Formula	Space group	System	Functional	Result	expt.
CoPdZn6	P4/mmm	Au substituting for Pd, 1 in 4	DFT-r2SCAN	a-axis lattice constant 3.744 Å; c lattice constant 7.572 Å; average bond length at the dopant site (12 nearest neighbors) 2.733 Å; volume change per atom 0.942 %	-
1T-HfSe2	No. 164	[0001] axis strained uniaxially by +0.5%	r2SCAN+D3(BJ)	a-axis lattice constant 3.743 Å; c lattice constant 6.230 Å; calculated density 7.391 g cm⁻³; average nearest-neighbour interatomic distance 2.662 Å; d_min(Hf–first shell) 2.662 Å; longest Hf bond length in the first coordination shell 2.662 Å	unstrained HfSe2 (CdI2 type, P-3m1): a = 3.744 Å; unstrained HfSe2 (P-3m1): density = 7.46 g/cm³
GaNi3	No. 139	[110] axis strained uniaxially by +1.5%	DFT-r2SCAN	a-axis lattice constant 3.676 Å; c lattice constant 6.568 Å; calculated density 9.199 g cm⁻³; average nearest-neighbour interatomic distance 2.465 Å; d_min(Ga–first shell) 2.465 Å; longest Ga bond length in the first coordination shell 2.614 Å	-
LaScZrPt2	F222	-	DFT-r2SCAN	a-axis lattice constant 6.487 Å; b-axis lattice constant 6.490 Å; c lattice constant 10.99 Å; calculated density 9.546 g cm⁻³; average nearest-neighbour interatomic distance 2.844 Å; mean nearest-neighbour (NN) distance of zirconium for a coordination number of 4 2.698 Å	-